First-principles data

Calculations on trigonal RhLiNaCl<sub>6</sub> (space group P-31c, #163) with r2SCAN yield a quadrupole asymmetry parameter for rhodium of 0.00, an electric field gradient V<sub>zz</sub> at Cl of 19.9 ×10²¹ V/m², a quadrupole asymmetry parameter for chlorine of 0.15, a size of the Cl NMR quadrupolar coupling C<sub>Q</sub> of 39.3 MHz and a highest ν<sub>NQR</sub>(Cl) of 19.7 MHz.